First-principles data

With r2SCAN with HSE06 band edges, we obtain for BaSb₂O₆ (P-31m) (remark: only lower bounds) a p type limit above valence band of 1.17 eV and a n type limit below conduction band of -0.79 eV.